Simulation summary

r2SCAN+rVV10 run on film of cubic NbN(100) on tetragonal K2HgO2(001) finished: smallest cross-interface atomic separation = 2.97 Å, interfacial dipole shift = 1.09 eV